Calculations on Nb2VAl3 (C2/m) with PET-OMat-S (machine-learned potential) yield a volume of 16.1 Å3/atom.